First-principles data

We ran DFT (r2SCAN) on the (001) surface of MoTe2O7 (space group P21/c) and found that its valence band maximum below the vacuum level is 7.6 eV.

When Ca3FeNb2O9 (space group P-3m1) (at 12 GPa) is calculated with DFT (r2SCAN), the magnetization M is 0.3 Bohr magnetons per atom.